Q: What does DFT (r2SCAN) give for TiSn4O10 (space group P-1)?
A: The formation energy from the elements is -2.14 eV atom⁻¹.

Task: estimate the DFT (r2SCAN) result for La3Mg7Pt4 (space group C2/m).
Answer: unscreened plasma frequency 3.29 eV, rms Fermi velocity ⟨v_F²⟩^(1/2) 3.87 ×10⁵ m/s, product of electrical resistivity ρ and carrier mean free path λ 19.1 ×10⁻¹⁶ Ω m², minimum plasma energy ħω_p 2.33 eV, plasma frequency along the direction where it is highest 4.22 eV and product of resistivity and electron mean free path along the most favourable axis 12.3 ×10⁻¹⁶ Ω m²

Q: What does r²SCAN with HSE06 band edges give for Sn substituting for In (Sn_In) in In6MoO12 (space group R-3) (growth conditions giving the lowest defect formation energy) (remark: further charges may be stable)?
A: The midgap formation energy is -1.06 eV.

Task: estimate the DFT (r2SCAN) result for Rb2NaAuO (space group P4/mmm).
Answer: volume per atom 28.6 Å3/atom

Q: What does DFT (r2SCAN) give for K5La4HO8 (space group P-1)?
A: The mass per unit volume is 4.32 g/cm³, the decomposition energy ΔEd (compound minus competing phases) is 33 meV/atom and the cohesive energy is 5.05 eV atom⁻¹.

Q: What does DFT (r2SCAN) give for NiPt2 (space group Immm)?
A: The interband ε2 at 3 eV is 11 and the interband ε2 at 5 eV is 5.1.

Task: estimate the DFT (r2SCAN) result for La2WO6 (space group Pmn21).
Answer: formation energy from the elements -3.27 eV atom⁻¹
Experiment gives La2WO6 (phase not stated) a formation enthalpy of -2807 kJ/mol.

Q: What does HSE06 + SOC give for the Ga0.75In0.25P–Ga0.6875Al0.3125P heterointerface, (110) orientation, at the in-plane lattice constant of GaP?
A: The conduction band discontinuity ΔEc (positive if higher in Ga0.6875Al0.3125P) is 0.057 eV, the valence band discontinuity ΔEv (positive if higher in Ga0.75In0.25P) is 0.355 eV, the computed band gap of Ga0.75In0.25P is 1.799 eV and the computed band gap of Ga0.6875Al0.3125P is 2.211 eV.

Q: What does DFT (r2SCAN) give for Np2Be4AlSi3 (space group P-4m2)?
A: The Fermi-level density of states g(EF) in the presence of SOC is 0.33 per eV per atom.

Q: What does r²SCAN+rVV10 give for TaMoSb (space group P4/nmm)?
A: The optical absorption per unit volume of a small spherical particle in water between 400 and 700 nm is 10 μm²/μm³ and the optical absorption per unit volume of a small spherical particle in water between 700 and 1350 nm is 3.7 μm²/μm³.

Q: What does r²SCAN+rVV10 give for C7H4N2O2 (space group P212121)?
A: The energy offset between the first and second valence bands is 0.00 eV.

Q: What does DFT (r2SCAN) give for V2Mn4Al3 (space group P-3m1) (remark: metallic, and in good metals electrons carry most of the heat)?
A: The bulk/shear modulus ratio is 1.59, the longitudinal acoustic velocity is 5.98 km s⁻¹, the vt is 3.50 km s⁻¹, the Debye sound velocity vD is 3.88 km s⁻¹, the Debye temperature θD is 479 K and the lower limit of lattice thermal conductivity is 1.2 W m-1 K-1.

Q: What does r²SCAN+rVV10 give for Li2TeCl6 (space group P-31m)?
A: The mass per unit volume is 2.84 g/cm³, the decomposition energy ΔEd (compound minus competing phases) is 8 meV/atom and the cohesive energy is 2.88 eV atom⁻¹.

Task: estimate the PET-MAD-S 1.6+D3(BJ) (machine-learned potential) result for platinum(IV) oxide (space group P-3m1) (lattice parameters set to NiO2 values).
Answer: lowest q = 0 optical phonon frequency ν_opt (minus sign if imaginary) 615.7 cm-1

Task: estimate the DFT (r2SCAN) result for the (010) surface of Fe7Al12 (space group P-1) (ending in Al over FeAl and, on the other side, ending in Al over Fe, Al, Al and Fe).
Answer: mean specific surface energy 1.80 J/m2 and tensile surface stress averaged over both faces and all in-plane directions 1.7 N/m

Q: What does DFT (r2SCAN) give for the 119Sn Mössbauer spectrum of Ru2SnGe (space group P4/mmm)?
A: The δ(Sn) relative to CaSnO3 or SnO2 is 1.45 mm/s, the tin quadrupole splitting Δ is 0.14 mm/s, the principal EFG component Vzz at the Sn site is -1.69 ×10²¹ V/m² and the ηQ(Sn) is 0.00.